A Cd monovacancy (V_Cd) in SnCdAg2Se2S2 (Fmm2, no. 42) (at the chemical potential limit most favorable to the defect) was studied in r2SCAN+rVV10 with HSE06 band edges, where its formation energy (charge 0, Fermi level at VBM) equals 1.80 eV, its formation energy (charge -1, Fermi level at VBM) equals 2.06 eV and its formation energy (charge -2, Fermi level at VBM) equals 2.35 eV.
Within HSE06 with spin–orbit coupling, electrons in PtHfGe (Pnma, no. 62) is found to have a Seebeck coefficient at 900 K and a carrier concentration of 1e+18 cm⁻³ of -21 uV/K, a Seebeck coefficient at 900 K and a carrier concentration of 1e+19 cm⁻³ of -23 uV/K, a Seebeck coefficient at 900 K and a carrier concentration of 1e+20 cm⁻³ of -40 uV/K and a Seebeck coefficient at 900 K and a carrier concentration of 1e+21 cm⁻³ of -61 uV/K.
Within DFT (r2SCAN), quaternary Heusler SnNiCoMn ((001)-plane biaxial strain: +1%) is found to have a density ρ of 8.711 g cm⁻³, a ⟨d_NN⟩ of 2.623 angstrom, a d_min(Mn–first shell) of 2.623 angstrom, a distance from Mn to its farthest first-shell neighbor of 2.623 angstrom and a strain along the (001) plane normal of -1.065 %.
C8H10N4OS2 (P21, no. 4) was studied in r2SCAN+rVV10, where its shear modulus equals 4.6 GPa, its modulus of elasticity equals 12.4 GPa, its Poisson's ratio (μ) equals 0.35, its density ρ equals 1.59 g cm⁻³, its B equals 12.5 GPa and its elastic anisotropy index Aᵁ equals 1.0.
A native Nb interstitial (Nb_i) in fergusonite NbLaO4 was studied in DD-RSH-CAM, where its transition level ε(+5/+4) measured from the VBM equals 2.97 eV, its transition level ε(+5/+4) measured down from the CBM equals 3.61 eV, its transition level ε(+4/+3) measured from the VBM equals 3.56 eV, its transition level ε(+4/+3) measured down from the CBM equals 3.02 eV, its transition level ε(+3/+2) measured from the VBM equals 4.07 eV and its transition level ε(+3/+2) measured down from the CBM equals 2.52 eV.
A (101)-oriented surface of AgErTe2 (P-421m, no. 113) was studied in DFT (r2SCAN), where its E_surf equals 0.49 J m-2.
Bi2ZnTi6 (P-62m, no. 189) was studied in DFT (r2SCAN), where its volume equals 18.8 Å³/atom.
InGaAl2O6 (C2/c) was studied in DFT (r2SCAN), where its nearest-neighbour bond length d(Al–O) equals 1.76 angstrom, its nearest-neighbour bond length d(Ga–O) equals 1.83 angstrom and its nearest-neighbour bond length d(In–O) equals 2.21 angstrom.
PdSe2 (R-3m, no. 166) was studied in r2SCAN+rVV10, where its real part of the dielectric function at 633 nm equals 6.5 and its imaginary dielectric function ε_2(633 nm) equals 25.
Within DFT (r2SCAN), ordered Sn0.25Ge0.75 (P-4m2, no. 115) (remark: may be too low, without LO-TO splitting) is found to have a phonon cutoff frequency of 267 1/cm.
Within DFT (r2SCAN), Al2Fe3Si3 (P-1, no. 2) (temperature: 300 K) is found to have a κ_L ∥ a (within one 100 nm grain) of 7.0 W m-1 K-1, a phonon thermal conductivity in the b direction inside one 100 nm grain of 7.6 W m-1 K-1 and a κ_L along c in a single 100 nm grain of 6.7 W m-1 K-1.
Within hybrid DFT (HSE06), a (110)-oriented surface of Au4ZrSc5 (P4/mmm, no. 123) (9.3-Å-thick slab) is found to have a workfunction of 3.57 eV.